Crystal & Space group & System & Method & Remark & Result \\
\hline
M'-LuTaO$_4$ & - & Ta-on-Lu antisite & r²SCAN with HSE06 band edges & - & 300 K emission peak width (FWHM) for capture of a VBM hole by the +1 charge state 0.62 eV \\
PdPt4Au & P4/mmm & - & r2SCAN & - & real part of the dielectric function at 633 nm -20; imaginary part of the dielectric constant at a wavelength of 633 nm 20 \\
tetragonal Ba1 Fe1 Os1 P2 & No. 119 & - & HSE06 & - & calculated bandgap energy 0.00 eV \\
monoclinic Fr2 S2 Sn1 Te1 & No. 12 & - & r²SCAN+rVV10 & - & mean Fr Bader volume 45.3 Å³; mean Sn Bader volume 21.2 Å³; mean Te Bader volume 54.5 Å³; mean S Bader volume 38.2 Å³ \\
tetragonal Ba4 Hf3 O10 & No. 139 & Ba monovacancy, site 4e at 0 0 0.3 & r²SCAN with HSE06 band edges & further charges may be stable & emission FWHM at 300 K for electron capture in charge state -1 0.67 eV \\
tetragonal Pd1 Pt1 & No. 141 & - & r2SCAN & - & quadrupole asymmetry parameter for palladium 0.00 \\
orthorhombic Ag2 Ge1 Mn1 Te4 & No. 31 & - & r²SCAN+rVV10 & - & separation of the two highest valence bands in the VBM spin channel 0.13 eV \\
orthorhombic Ni1 Pd2 S2 & No. 72 & - & r2SCAN & - & intraband plasma frequency 3.30 eV; r.m.s. Fermi speed 3.07 ×10⁵ m/s; ρ$_{0λ}$ product 14.9 ×10⁻¹⁶ Ω m²; minimum plasma frequency 3.07 eV; largest intraband plasma frequency 3.47 eV; ρλ product along the best axis 12.9 ×10⁻¹⁶ Ω m² \\
tetragonal Al1 Fe6 N1 Sc1 & No. 123 & 2 + 2 superlattice & PBEsol & - & density of states within about 0.4 eV of the Fermi energy 0.917 states/eV per atom; spin polarisation of the electronic states near the Fermi level -39.18 %; maximum site-projected spin moment 2.308 μB \\
tetragonal Fe1 Ge4 Sc2 Sn2 & No. 139 & - & r2SCAN & - & atomic volume 19.4 Å³ per atom \\
MoTe$_2$ (0001) [P6$_3$/mmc]/NaBiO$_3$ (0001) [R$\bar{3}$] interface & - & - & r²SCAN+rVV10 with HSE06 band edges & - & valence band lineup (MoTe$_2$ measured from NaBiO$_3$) 2.11 eV; conduction band lineup (MoTe$_2$ measured from NaBiO$_3$) 0.68 eV \\
tetragonal Ag3 Co1 Sc4 & No. 123 & - & PET-OMat-S (machine-learned potential) & - & atomic volume 19.0 Å³ per atom \\
tetragonal SrSnO$_3$ & - & free carriers (electrons) & HSE06 with spin–orbit coupling & - & Seebeck coefficient S at T = 600 K and doping concentration 1e+18 cm⁻³ -426 μV/K; Seebeck coefficient S at T = 600 K and doping concentration 1e+19 cm⁻³ -234 μV/K; Seebeck coefficient S at T = 600 K and doping concentration 1e+20 cm⁻³ -81 μV/K \\
monoclinic Br8 Co2 Rb1 Sc1 & No. 12 & - & r²SCAN+U+rVV10 & - & minimum cobalt–bromine bond distance d$_{min}$ 2.35 angstrom; minimum scandium–bromine bond distance d$_{min}$ 2.62 angstrom; minimum rubidium–bromine bond distance d$_{min}$ 3.45 angstrom \\
tetragonal Co2 Hf2 In1 Ir2 Zn1 & No. 115 & - & r2SCAN & - & total DOS at the Fermi energy calculated with SOC 0.28 per eV per atom \\
GdCo5 & P6/mmm & - & r2SCAN & - & E$_f$ -0.06 eV per atom \\
triclinic Hf3 O12 Sr4 Zr1 & No. 2 & - & r2SCAN & - & elastic tensor component C$_{45}$ -0.1 GPa; elastic tensor component C$_{46}$ 0.1 GPa; elastic tensor component C$_{56}$ 0.2 GPa \\
ZrTe$_3$ (001) [P2$_1$/m] deposited on CaTiO$_3$ (010) [Pnma] & - & - & r²SCAN+rVV10 & this method failed a lab check: work of separation & ideal work of separation (W$_{sep}$) 0.44 J/m2 \\
cubic Lu2 Pd1 Pt1 & No. 225 & - & LDA & doubtful & ⟨v$_F$⟩ 7.327 10⁵ m/s \\
monoclinic Hf2 Ir1 O8 Ti1 & No. 12 & - & vdW-DF2 & - & magnetization M 0.08 μ_B/atom \\
CaHBr & Cmcm & - & HSE06 & - & calculated bandgap energy 5.40 eV \\
monoclinic Cu8 Ga2 Si1 & No. 12 & - & r2SCAN & - & imaginary part of the interband dielectric function at 3 eV 10; imaginary part of the interband dielectric function at 5 eV 7.5 \\
cubic Cr1 Ge1 & No. 198 & +1.5% biaxial strain in the (001) plane & LDA & - & atomic volume 12.8 Å³ per atom \\
Ca2PdCl8 & C2/m & - & r²SCAN with spin–orbit coupling & - & r2SCAN band gap with spin-orbit coupling 1.33 eV \\
I-42m Cu2CdGeTe4(103) on P63/mmc MoS2(0001) & - & - & r²SCAN+rVV10 with HSE06 band edges & - & valence band lineup (Cu$_2$CdGeTe$_4$ measured from MoS$_2$) 0.89 eV; conduction band lineup (Cu$_2$CdGeTe$_4$ measured from MoS$_2$) -0.03 eV \\
monoclinic Br6 Dy1 Gd1 & No. 5 & - & r²SCAN+rVV10 shifted to the HSE06 gap & - & index of refraction at 589 nm for light polarized perpendicular to the ab-plane 1.85; n$_a$(589 nm) 1.88; real part of the refractive index for E ∥ b at 589 nm 1.89 \\
R-3c Fe2O3(01-12) on P63mc ZnO(11-20) & - & - & r²SCAN+rVV10 with HSE06 band edges & - & valence band lineup (Fe$_2$O$_3$ measured from ZnO) 0.331 eV; conduction band lineup (Fe$_2$O$_3$ measured from ZnO) 1.25 eV \\
tetragonal Al1 Mn2 & No. 139 & - & PBEsol+DMFT at 600 K with a fixed double counting & - & DMFT magnetic-ion character of the band-edge states (lesser of the two edge values, 0 if there is no gap or a broad band defines it) 0.00 % \\
(100) monoclinic Mo3 O14 P2 Sr1 surface & No. 11 & top layer Sr, then O, from the bulk band edges & r²SCAN+U & - & surface ionization potential (IP) 4.58 eV \\
(201) monoclinic As1 Ge2 Hg2 P3 surface & No. 5 & - & the study of adsorption in HSE06+D4 (starting from r²SCAN's structures) & - & adsorption energy of oxygen from HSE06 with the D4 dispersion correction 0.42 eV \\
orthorhombic O23 Rb6 Si10 & No. 38 & neutral Rb monovacancy, site 4d at 0 0.12 0.64, Rb-rich & r2SCAN & - & formation energy before relaxation 5.53 eV; variation of the total magnetic moment 1 μB \\
Zr2InSb2 & P4/mbm & 121Sb Mössbauer spectrum & r2SCAN & - & Sb Mössbauer shift δ (w.r.t. InSb) 0.96 mm/s; signed quadrupole coupling constant (QCC) of Sb -4.36 mm/s; principal component of the electric field gradient at the antimony site 9.94 ×10²¹ V/m²; quadrupole asymmetry parameter for antimony 0.13 \\